According to r²SCAN, TaNb₁₄Sn (No. 123) has an interband part of Im ε(ω) at a photon energy of 3 eV of 19 and an interband part of Im ε(ω) at a photon energy of 5 eV of 17. At the r²SCAN level, TaVC2 (R-3m) shows a tantalum phonon band centre of 152 1/cm, a vanadium phonon band centre of 226 1/cm and a carbon phonon band centre of 607 1/cm.